DFT results

formula  symmetry  system  method  theoretical optical absorption edge minus bandgap [eV]  refractive index at 589 nm  optical birefringence at 589 nm
ScLaSe3  Pnma  gap: HSE06, wavelength: 589, thickness: 500  an independent-particle absorption spectrum (r²SCAN, shifted to HSE06's gap)  0.18  3.09  0.120